DFT results

Mg₂SnSiP₄ [I4̄] by hybrid DFT (HSE06) → computed least direct gap 2.33 eV, density 2.90 g/cm³, energy above competing phases 5 meV/atom
Na2SnGeCl6 [R3] by r2SCAN+rVV10 → electrons per atom (filled shells, Cl 3p) 5.5, band centre from the valence band top (filled shells, Cl 3p) -2.31 eV
Li₃VO₄·8H₂O [Pc] by hybrid DFT (HSE06) → computed least direct gap 5.71 eV, computed band gap with spin-orbit coupling 5.71 eV
BaB₂O₄ [Pbcn] by DFT (r2SCAN) → electron mass (along c) 0.42 m_e, electron mass (along b) 0.61 m_e, electron mass (along a) 0.65 m_e